DFT results

With r2SCAN meta-GGA, we obtain for Cu₂PdTe₄ (Imma, No. 74) a wavelength of the reflectance dip of 620 nm and a reflectance R(λ_dip) of 58 %.
With r2SCAN with HSE06 band edges, we obtain for Er on Sr's site in SrGa2As2O7 (R32) (remark: The perfect crystal gains by a distortion that a defect or a carrier set off in another calculation, so it is probably unstable at 0 K, and these numbers are for the undistorted form; 4f levels left out) a (+/0) level relative to the valence band maximum of 3.07 eV and a (+/0) level's depth below the conduction band minimum of 2.31 eV.
With r2SCAN meta-GGA, we obtain for Ca₃MgAl₈ (R3m, No. 160) a σ_abs/V for a small spherical nanoparticle in water at λ = 400–700 nm of 14 μm²/μm³ and a σ_abs/V for a small spherical nanoparticle in water at λ = 700–1350 nm of 4.0 μm²/μm³.
With r2SCAN+rVV10, we obtain for AuGa₅Te₈ (C2, No. 5) a m_h* (2° from a*) of 0.27 m0, a m*_h,b of 0.69 m0 and a m* of holes at 2° from the c-axis of 1.2 m0.
Calculations on AgZnPS2O2 (C2) with MACE-MPA-0 (machine-learned potential) yield a ΔE_f of -1.06 eV/atom.
Calculations on CsLi6TaO6 (R-3m) with r2SCAN shifted to the HSE06 gap yield an E_onset (direct absorption, α = 1/μm) of 6.43 eV, a calculated energy difference ΔE (absorption onset minus band gap) of 0.44 eV, an E_onset (direct absorption, α = 10/μm) of 6.56 eV, a direct contribution to the absorption coefficient at 589 nm of 0.00 per μm and a photovoltaic efficiency limit of a 0.5 μm film from direct optical transitions of 0.0 %.
Calculations on a-As₂₇Ge₂₇S₂₆Se₂₀ with r2SCAN+rVV10 (remark: a learned potential made the glass; its conductivities tend to be high) yield a Cahill–Pohl κ_min at 300 K of 0.36 W/m-K, a high-temperature minimum thermal conductivity (Cahill model) of 0.37 W/m-K, a longitudinal wave velocity of 2.80 km/s and a shear-wave velocity V_S of 1.56 km/s.
With r2SCAN meta-GGA, we obtain for Sc₂PtAl₃ (P6₃/mmc, No. 194) a density of states at the Fermi energy including spin-orbit interaction of 0.62 per eV per atom and a SOC-corrected cohesive energy of 4.88 eV/atom.
With r2SCAN meta-GGA, we obtain for BaMnCm₂S₅ (I4/mcm, No. 140) a V_zz(Ba) of -3.38 ×10²¹ V/m², a quadrupole asymmetry parameter for barium of 0.00, a Ba quadrupolar coupling constant C_Q (absolute value) of 19.3 MHz, a maximum barium nuclear quadrupole resonance (NQR) frequency of 9.63 MHz, a V_zz(Mn) of -3.61 ×10²¹ V/m² and a quadrupole asymmetry parameter for manganese of 0.05.
Calculations on Sr₂Ni₅Zn₁₂ (R3̄m, No. 166) with r2SCAN meta-GGA yield a Sr 4d contribution to N(E_F) in states per eV per Sr atom of 0.73, a Ni 3d contribution to N(E_F) in states per eV per Ni atom of 0.68 and a Zn 3d contribution to N(E_F) in states per eV per Zn atom of 0.010.
Calculations on Sc₄SbS₃ (P6₃/mmc, No. 194) with r2SCAN meta-GGA yield a shear modulus μ of 57.1 GPa, a Young's modulus of 143 GPa, a Poisson ratio of 0.25, a theoretical density of 4.26 g/cc, a bulk modulus (K) of 94.5 GPa and a universal elastic anisotropy index of 0.45.
With r2SCAN+rVV10 with HSE06 band edges, we obtain for Hᵢ in CaAcAgTe₃ (P2₁/m, No. 11) (remark: further charges may be stable) a 0–0 transition energy for hole capture starting from charge state -1 of 0.86 eV, a lattice reorganization energy λ (h⁺ capture, initial q = -1) of 0.51 eV, an average phonon energy for hole capture in charge state -1 of 31 meV and a classical hole capture barrier (q = -1) of 0.06 eV.